Simulation summary

Calculations on orthorhombic Sc₂Zn₂Ga (space group Cmmm, #65) with DFT (r2SCAN) yield a plasma frequency of 4.50 eV, a square root of the mean-square Fermi velocity of 4.43 ×10⁵ m/s, a resistivity–mean free path product (ρλ) of 11.4 ×10⁻¹⁶ Ω m², a minimum unscreened plasma frequency of 3.94 eV, a maximum plasma energy ħω_p of 5.05 eV and an electrical resistivity times electron mean free path (ρ·λ) for transport along the best axis of 9.22 ×10⁻¹⁶ Ω m².